DFT results

Task: estimate the SevenNet-l3i5+D3(BJ) (machine-learned potential) result for InGaO$_3$ (R$\bar{3}$).
Answer: unit cell volume (hexagonal axes) 342.3 Å³ and number of formula units Z 6

Task: estimate the r²SCAN+rVV10 result for Zn$_3$O$_2$S (P1).
Answer: unit cell volume (72 atoms) 1015 Å³

Task: estimate the GGA-PBEsol result for MgGaAsO (Pca2$_1$).
Answer: unit cell volume (Z = 4) 268.4 Å³

Q: What does r²SCAN give for Hf2VC3 (I4/mmm)?
A: The unit cell volume is 136.8 Å³, the number of atoms in the cell is 12 and the volume per atom is 11.40 Å³.

Q: What does r²SCAN give for Pb5SnS6 (C2/m)?
A: The unit cell volume is 632.1 Å³, the number of formula units Z is 2 and the volume per atom is 26.34 Å³.

Task: estimate the GGA-PBE result for Er$_2$Fe$_6$Co$_6$P$_7$ (P$\bar{6}$).
Answer: unit cell volume (21 atoms) 250.3 Å³

Q: What does GGA-PBEsol give for Pb2SnSe2Te (I4mm)?
A: The unit cell volume (Z = 2) is 354.9 Å³ and the volume per atom is 29.58 Å³.

Task: estimate the r²SCAN+rVV10 result for Ag$_3$Au$_5$ (Cmmm).
Answer: unit cell volume 273.3 Å³, number of atoms in the cell 16 and volume per atom 17.08 Å³

Task: estimate the GGA-PBEsol result for TiAl$_3$ (C2/m).
Answer: unit cell volume 259.3 Å³ and number of formula units Z 4

Q: What does GGA-PBE give for Pb6SnSe7 (I4/mmm)?
A: The unit cell volume is 833.2 Å³, the number of formula units Z is 2 and the volume per atom is 29.76 Å³.

Task: estimate the optB86b-vdW result for (NO2)H4F5 (I-4).
Answer: unit cell volume (24 atoms) 265.9 Å³

Task: estimate the r²SCAN+rVV10 result for Cs6WCl12 (R-3).
Answer: unit cell volume (hexagonal axes, 57 atoms) 2499 Å³ and volume per atom 43.84 Å³

Q: What does GGA-PBE give for thortveitite-type Mn2P2O7 (C2/m)?
A: The unit cell volume (22 atoms) is 260.8 Å³ and the volume per atom is 11.85 Å³.

Q: What does GGA-PBEsol give for 15R-ZnS (R3m)?
A: The unit cell volume (hexagonal axes) is 576.7 Å³ and the number of formula units Z is 15.

Task: estimate the r²SCAN result for Rb$_2$K$_2$AgAuAs$_2$ (Pm).
Answer: unit cell volume (Z = 2) 501.5 Å³

Q: What does r²SCAN give for La$_3$Mg$_5$ (Cmmm)?
A: The unit cell volume is 475.0 Å³ and the number of atoms in the cell is 16.

Task: estimate the r²SCAN result for FeSn$_2$ (Fm$\bar{3}$m).
Answer: unit cell volume 261.4 Å³, number of atoms in the cell 12 and volume per atom 21.78 Å³

Task: estimate the HSE06+D3 result for V$_2$CAs (P6$_3$/mmc).
Answer: unit cell volume (Z = 2) 87.92 Å³

Q: What does r²SCAN give for Rb$_2$Zn$_2$OS$_2$ (C2/m)?
A: The unit cell volume is 308.3 Å³ and the number of formula units Z is 2.

Q: What does r²SCAN give for HoIn$_3$ (Pm$\bar{3}$m)?
A: The unit cell volume is 96.60 Å³, the number of atoms in the cell is 4 and the volume per atom is 24.15 Å³.

Q: What does HSE give for TiRuRhB (F$\bar{4}$3m)?
A: The unit cell volume is 190.5 Å³, the number of atoms in the cell is 16 and the volume per atom is 11.91 Å³.

Task: estimate the PBEsol+D3 result for CuAu-ordered GaAs$_{0.5}$P$_{0.5}$ (P$\bar{4}$m2).
Answer: unit cell volume (4 atoms) 85.65 Å³

Task: estimate the DFT-LDA result for half-Heusler HfPtGe (F-43m).
Answer: unit cell volume (12 atoms) 222.8 Å³

Task: estimate the OFR2 result for Cd$_5$OS$_4$ (I$\bar{4}$m2).
Answer: unit cell volume (20 atoms) 457.9 Å³